According to r2SCAN+rVV10, harmonic, the scandium tin fluoride Sc₂SnF₈ (space group Immm) has a lowest zone-centre optical mode frequency calculated with r2SCAN (negative if imaginary) of 42 cm^-1, a r2SCAN maximum zone-center phonon frequency without the nonanalytic correction of 605 cm^-1, a softest cell-doubling zone-boundary phonon in r2SCAN (imaginary frequencies given as negative) of -16 cm^-1 and a highest frequency in the r²SCAN phonon dispersion of 653 cm^-1.

At the harmonic phonons (r2SCAN, with PBEsol's Born charges) level, GdIrH6 (space group F-43m) (element: H) shows a lowest zone-centre optical mode frequency calculated with r2SCAN (negative if imaginary) of 134 cm^-1, a r2SCAN maximum zone-center phonon frequency without the nonanalytic correction of 2097 cm^-1, a softest cell-doubling zone-boundary phonon in r2SCAN (imaginary frequencies given as negative) of 50 cm^-1, a most negative vibrational frequency with the r2SCAN meta-GGA (0 if all frequencies are real) of 0 cm^-1, a highest frequency in the r²SCAN phonon dispersion of 2097 cm^-1 and a ⟨ωph⟩ (r2SCAN) of 903 cm^-1.

According to r2SCAN+D4, harmonic, gallium oxyhydroxide (space group R3m) has a lowest zone-centre optical mode frequency calculated with r2SCAN (negative if imaginary) of 302 cm^-1, a r2SCAN maximum zone-center phonon frequency without the nonanalytic correction of 2559 cm^-1, a softest cell-doubling zone-boundary phonon in r2SCAN (imaginary frequencies given as negative) of 41 cm^-1, a most negative vibrational frequency with the r2SCAN meta-GGA (0 if all frequencies are real) of 0 cm^-1, a highest frequency in the r²SCAN phonon dispersion of 2961 cm^-1 and a ⟨ωph⟩ (r2SCAN) of 697 cm^-1.

According to r2SCAN+rVV10, harmonic, GeBr2 (space group P-3m1) has a lowest zone-centre optical mode frequency calculated with r2SCAN (negative if imaginary) of 37 cm^-1, a r2SCAN maximum zone-center phonon frequency without the nonanalytic correction of 197 cm^-1, a softest cell-doubling zone-boundary phonon in r2SCAN (imaginary frequencies given as negative) of -35 cm^-1, a most negative vibrational frequency with the r2SCAN meta-GGA (0 if all frequencies are real) of -47 cm^-1 and a highest frequency in the r²SCAN phonon dispersion of 217 cm^-1.

At the r2SCAN, harmonic level, the sodium actinium oxide NaAcO₂ (space group R-3m) (element: Na) shows a lowest zone-centre optical mode frequency calculated with r2SCAN (negative if imaginary) of 80 cm^-1, a r2SCAN maximum zone-center phonon frequency without the nonanalytic correction of 400 cm^-1, a softest cell-doubling zone-boundary phonon in r2SCAN (imaginary frequencies given as negative) of -38 cm^-1, a most negative vibrational frequency with the r2SCAN meta-GGA (0 if all frequencies are real) of -38 cm^-1 and a highest frequency in the r²SCAN phonon dispersion of 483 cm^-1.

According to r2SCAN, harmonic, CaHg₂ intermetallic (space group I4/mmm) has a lowest zone-centre optical mode frequency calculated with r2SCAN (negative if imaginary) of 62 cm^-1, a r2SCAN maximum zone-center phonon frequency without the nonanalytic correction of 169 cm^-1, a softest cell-doubling zone-boundary phonon in r2SCAN (imaginary frequencies given as negative) of 26 cm^-1, a most negative vibrational frequency with the r2SCAN meta-GGA (0 if all frequencies are real) of 0 cm^-1, a highest frequency in the r²SCAN phonon dispersion of 179 cm^-1 and a ⟨ωph⟩ (r2SCAN) of 87 cm^-1.

At the r2SCAN, harmonic level, Ce2BiN2 (space group I4/mmm) (element: Bi) shows a lowest zone-centre optical mode frequency calculated with r2SCAN (negative if imaginary) of 54 cm^-1, a r2SCAN maximum zone-center phonon frequency without the nonanalytic correction of 503 cm^-1, a softest cell-doubling zone-boundary phonon in r2SCAN (imaginary frequencies given as negative) of 31 cm^-1, a most negative vibrational frequency with the r2SCAN meta-GGA (0 if all frequencies are real) of -26 cm^-1 and a highest frequency in the r²SCAN phonon dispersion of 625 cm^-1.

At the r2SCAN, harmonic level, the radium strontium molybdenum oxide Ra₂SrMoO₆ (space group I4/m) shows a lowest zone-centre optical mode frequency calculated with r2SCAN (negative if imaginary) of 35 cm^-1, a r2SCAN maximum zone-center phonon frequency without the nonanalytic correction of 783 cm^-1, a softest cell-doubling zone-boundary phonon in r2SCAN (imaginary frequencies given as negative) of 43 cm^-1, a most negative vibrational frequency with the r2SCAN meta-GGA (0 if all frequencies are real) of 0 cm^-1, a highest frequency in the r²SCAN phonon dispersion of 783 cm^-1 and a ⟨ωph⟩ (r2SCAN) of 268 cm^-1.